First-principles data

1. FeCo3Pd4Ni6 in Pm, No. 6: DFT-PBEsol (remark: another spin order may be lower) total spin moment per formula unit 13.32 μB
2. ScIn5GaAl5O18 in Cm, No. 8: DFT (r2SCAN) total magnetic moment per formula unit 0.00 μB
3. LaV2BiO6 in R32, No. 155: hybrid DFT (HSE06) (remark: another spin order may be lower) net magnetic moment 4.0 μB per formula unit
4. GeVCSn in P-4m2, No. 115: DFT-PBEsol (remark: another spin order may be lower) magnetic moment per formula unit 0.95 μB
5. NbV2Si in Ama2, No. 40: DFT (r2SCAN) total spin moment 0.9 μB per formula unit
6. IrZn4 in I4/m, No. 87: DFT (r2SCAN) magnetic moment 0.00 μB/formula unit
7. V2Cr2TlO10 in C2/m, No. 12: DFT (r2SCAN) (remark: another spin order may be lower) net magnetic moment 3.0 μB per formula unit
8. CoNiZn2 in Cmmm, No. 65: DFT (r2SCAN) total magnetic moment 1.22 μB per formula unit
9. RhPdAg4 in Pmmm, No. 47: AM05 (remark: another spin order may be lower) magnetic moment 0.59 μB per formula unit
10. KLiMn2O4 in Cmcm, No. 63: r2SCAN+U+rVV10 magnetic moment 0.00 μB/formula unit
11. GaTi4O3 in P-3m1, No. 164: DFT (r2SCAN) total spin moment per formula unit 0.00 μB
12. RePt in Pmma, No. 51: DFT (r2SCAN) magnetic moment per formula unit 0.00 μB
13. Y2Rh3Ge in R-3m: DFT (r2SCAN) net moment per formula unit 0.00 μB
14. Sr3Co(CN)3 in P63/m, No. 176: DFT (r2SCAN) total spin moment per formula unit 0.00 μB
15. LaMgPO in P4/nmm, No. 129: hybrid DFT (HSE06) magnetic moment per formula unit 0.00 μB
16. Hf5Ga4Pb in Cmcm: DFT (r2SCAN) net moment 0.00 μB/formula unit